| Formula | Space group | System | Method | Remark | Result | experiment |
|---|---|---|---|---|---|---|
| V<sub>3</sub>FeRh<sub>2</sub> | Cmmm, no. 65 | - | r²SCAN | - | ΔE<sub>hull</sub> 136 meV/atom; cohesive energy (E<sub>coh</sub>) 5.14 eV/atom; density of states at the Fermi energy 0.95 per eV per atom; unrenormalised electronic heat capacity coefficient 13.38 mJ/(mol K²); crystal density 8.58 g/cm3 | - |
| Y2Cr2B3 | C2/m | on the lattice of Y2Cr2C3 | PBEsol+DMFT | - | Sommerfeld coefficient γ 14.763 mJ/(mol K²) | - |
| Co<sub>2</sub>Pt<sub>2</sub>Ni<sub>3</sub> | R-3m, no. 166 | -3.6% strain along the [1-100] axis, no transverse cell relaxation | PBEsol+DMFT | - | Sommerfeld coefficient γ 115.50 mJ/(mol K²) | - |
| Co<sub>4</sub>PtAl<sub>5</sub> | P4/mmm, no. 123 | - | PBEsol+DMFT | - | Sommerfeld coefficient γ 8.74 mJ/(mol K²) | - |
| WNi7 | Fm-3m | - | PBEsol+DMFT | - | Sommerfeld coefficient γ 22.920 mJ/(mol K²) | - |
| ScCoC | P4<sub>2</sub>/mmc, no. 131 | - | r²SCAN | - | ΔE<sub>hull</sub> 42 meV/atom; cohesive energy (E<sub>coh</sub>) 5.84 eV/atom; density of states at the Fermi energy 0.39 per eV per atom; unrenormalised electronic heat capacity coefficient 2.73 mJ/(mol K²); crystal density 4.93 g/cm3 | - |
| InHf<sub>3</sub>F<sub>15</sub> | R-3c, no. 167 | - | r²SCAN | - | S<sub>vib</sub>(50 K) 30 J/(mol K); S<sub>vib</sub>(100 K) 110 J/(mol K); S<sub>vib</sub>(200 K) 285 J/(mol K); S<sub>vib</sub>(298 K) 431 J/(mol K); S<sub>vib</sub>(600 K) 730 J/(mol K); S<sub>vib</sub>(1000 K) 963 J/(mol K) | - |
| CaNbO<sub>3</sub> | Imma, no. 74 | - | PBEsol+DMFT | - | Sommerfeld coefficient γ 6.190 mJ/(mol K²) | - |
| Al<sub>2</sub>B<sub>4</sub>N<sub>5</sub>Sb | R3, no. 146 | - | PET-OMAD-S (machine-learned potential) | - | lowest zone-center optical phonon frequency (negative if imaginary) 217.1 cm-1; mean coefficient of linear thermal expansion at T = 300 K 5.405 ppm/°C; Grüneisen parameter at 300 K 1.158; constant-pressure heat capacity (Cp) at 300 K 171.2 J/(mol K); entropy at 298.15 K 117.97 J/(mol K) | - |
| Ag<sub>4</sub>TeO<sub>5</sub> | I4/m, no. 87 | - | r²SCAN | - | S<sub>vib</sub>(50 K) 47 J/(mol K); S<sub>vib</sub>(100 K) 117 J/(mol K); S<sub>vib</sub>(200 K) 226 J/(mol K); S<sub>vib</sub>(298 K) 305 J/(mol K); S<sub>vib</sub>(600 K) 463 J/(mol K); S<sub>vib</sub>(1000 K) 587 J/(mol K) | - |
| amorphous Ta80Ti13Si7 oxide | - | - | r²SCAN+rVV10 | a learned potential made the glass | phonon entropy S<sub>ph</sub> (T = 300 K) 2.36 k_B per atom; zero point energy E<sub>ZP</sub> 74.3 meV/atom | - |
| VAu | P4/mmm | - | PBEsol+DMFT | - | Sommerfeld coefficient γ 19.440 mJ/(mol K²) | - |
| Al<sub>2</sub>CS | I-42d, no. 122 | - | r²SCAN | - | S<sub>vib</sub>(50 K) 1.6 J/(mol K); S<sub>vib</sub>(100 K) 10.4 J/(mol K); S<sub>vib</sub>(200 K) 37.6 J/(mol K); S<sub>vib</sub>(298 K) 63.2 J/(mol K); S<sub>vib</sub>(600 K) 121.2 J/(mol K); S<sub>vib</sub>(1000 K) 169.2 J/(mol K) | - |
| hcp ruthenium (Ru) | P6<sub>3</sub>/mmc, no. 194 | - | PBEsol+DMFT | - | Sommerfeld coefficient γ 2.217 mJ/(mol K²) | Sommerfeld coefficient 2.8 mJ/(mol K²) (A3) |
| MgV<sub>4</sub>Pd<sub>2</sub> | I4/mmm, no. 139 | double counting: fixed, bands: pbesol, kelvin: 600 | PBEsol+DMFT at 600 K with a fixed double counting | - | proportion of states on the magnetic ions at the poorer edge of the DMFT band gap, defined as 0 if the gap is absent or set by a broad band 0.00 %; electronic heat capacity coefficient by DMFT 19.6 mJ/(mol K²) | - |
| Co<sub>3</sub>Ni<sub>2</sub>Pd<sub>2</sub> | C2/m, no. 12 | - | r²SCAN | - | ΔE<sub>hull</sub> 66 meV/atom; cohesive energy (E<sub>coh</sub>) 4.49 eV/atom; density of states at the Fermi energy 0.81 per eV per atom; unrenormalised electronic heat capacity coefficient 13.37 mJ/(mol K²); crystal density 9.87 g/cm3 | - |
| SrNiSn3 | I4mm | - | PBEsol+DMFT | - | Sommerfeld coefficient γ 4.270 mJ/(mol K²) | - |
| CaSnSe<sub>2</sub> | R-3m, no. 166 | - | PET-OMAD-S (machine-learned potential) | - | entropy at 298.15 K 168.12 J/(mol K) | - |
| Y<sub>6</sub>BiS<sub>4</sub> | Cmcm, no. 63 | - | r²SCAN | - | ΔE<sub>hull</sub> 11 meV/atom; cohesive energy (E<sub>coh</sub>) 5.38 eV/atom; density of states at the Fermi energy 0.64 per eV per atom; unrenormalised electronic heat capacity coefficient 16.6 mJ/(mol K²); crystal density 5.56 g/cm3; DFT+SOC formation energy -1.844 eV/atom | - |
| 2H delafossite silver aluminate (AgAlO2) | - | - | r²SCAN | - | constant-volume heat capacity at 50 K 10.8 J/(mol K); constant-volume heat capacity at 100 K 26.4 J/(mol K); constant-volume heat capacity at 200 K 55.2 J/(mol K); constant-volume heat capacity at 298 K 72.8 J/(mol K); constant-volume heat capacity at 600 K 91.2 J/(mol K); constant-volume heat capacity at 1000 K 96.4 J/(mol K) | - |
| PdAu<sub>5</sub>Zn<sub>2</sub> | Pbam, no. 55 | - | r²SCAN | - | ΔE<sub>hull</sub> 14 meV/atom; cohesive energy (E<sub>coh</sub>) 3.24 eV/atom; density of states at the Fermi energy 0.35 per eV per atom; unrenormalised electronic heat capacity coefficient 6.64 mJ/(mol K²); crystal density 15.62 g/cm3; DFT+SOC formation energy -0.226 eV/atom | - |
| SnSi<sub>2</sub>O<sub>5</sub> | C2, no. 5 | - | PET-MAD, harmonic, on a structure that the potential relaxed and DFT didn't | - | edge ratio ν<sub>high</sub>/ν<sub>low</sub> of the lowest-lying vibrational band gap predicted by an ML potential (1 for a gapless spectrum) 1.01; zero-point vibrational energy (ZPVE) from a machine-learning interatomic potential 86.8 meV/atom; vibrational entropy at 298 K from a machine-learning potential 145.6 J/(mol K) | - |
| Cu<sub>2</sub>Al<sub>3</sub> | - | - | r²SCAN | - | volume change relative to the constituent elements 2.93 %; enthalpy of formation from the elements -93.0 kJ/mol; formation energy relative to competing phases -0.90 kJ/mol | - |
| TiCo | Pnma | - | PBEsol+DMFT | - | Sommerfeld coefficient γ 5.052 mJ/(mol K²) | - |